DFT results

BaEr₂CuO₅ in Pnma by r²SCAN -> electron m* (∥ b) 6.6 m₀, me*[100] 15 m₀
betaII-Li₂ZnSiO₄ by r²SCAN -> me*[100] 0.41 m₀, conduction-band effective mass along c 0.48 m₀, electron m* (∥ b) 0.52 m₀